Formula & Symmetry & Functional & Result \\
\hline
CuFCl & F$\bar{4}$3m & PBE+U & cell volume V 179.3 Å³; number of atoms in the cell 12 \\
NiSn24Ge7Te32 & R3m & r2SCAN+rVV10 & cell volume V (hexagonal axes, 192 atoms) 5958 Å³ \\
spinel MnO$_{2}$ & - & r2SCANh & cell volume V (Z = 16) 511.2 Å³ \\
Ba$_{2}$LaCu$_{5}$S$_{6}$ (barium lanthanum copper sulfide) & C2/m & r2SCAN meta-GGA & cell volume V (28 atoms) 584.6 Å³ \\
KAlS$_{2}$ (potassium aluminum sulfide) & I$\bar{4}$2d & r2SCAN+rVV10 & cell volume V (16 atoms) 391.3 Å³ \\
MnHfF$_{6}$ (manganese hafnium fluoride) & R$\bar{3}$ & r2SCAN meta-GGA & cell volume V (hexagonal axes) 385.7 Å³; number of formula units Z 3; volume per atom 16.07 Å³ \\
Nb$_{2}$MoGa intermetallic & P4$_{2}$/mmc & r2SCAN meta-GGA & cell volume V 131.4 Å³; number of formula units Z 2 \\
Ti$_{3}$Te (titanium telluride) & Pm$\bar{3}$n & DFT-LDA & cell volume V (Z = 2) 131.3 Å³ \\
Hf$_{2}$Ni$_{2}$AlSb (hafnium nickel aluminum antimonide) & I$\bar{4}$2d & HISS & cell volume V (24 atoms) 424.0 Å³; volume per atom 17.67 Å³ \\
MgLa$_{2}$Al intermetallic & Fm$\bar{3}$m & AM05 & cell volume V (16 atoms) 450.6 Å³ \\
Al$_{2}$ScInN$_{4}$ (aluminum scandium indium nitride) & P2/m & AM05 & cell volume V 80.52 Å³; number of atoms in the cell 8 \\
InAl$_{3}$Sb$_{4}$ (indium aluminum antimonide) & Amm2 & DFT (PBE) & cell volume V (16 atoms) 506.9 Å³ \\